{"formula": "LaZnSi", "sg": "Pmmm", "xc": "r²SCAN", "average Bader charge of La [e]": 1.44, "average Bader charge of Zn [e]": -0.51, "average Bader charge of Si [e]": -0.93}